Crystal & Symmetry & Functional & Temperature coefficient of resistivity at 300 K [% per K] & Resistivity ρ at T = 77 K [μΩ·cm] & Electrical resistivity ρ at 300 K of a 8 nm wire oriented along the most favourable of the three axes [μΩ·cm] & Current-weighted average electron MFP ⟨ℓ⟩ at 300 K [nm] & Drude scattering time τ at 300 K [fs] & Electron thermal conductivity k$_{e}$ at 300 K (WF law) [W/mK] \\
\hline
orthorhombic Cu$_{3}$Rh$_{2}$Zn$_{3}$ & #47 & r2SCAN & 0.36 & 1.2 & 21 & 20 & 25 & 110 \\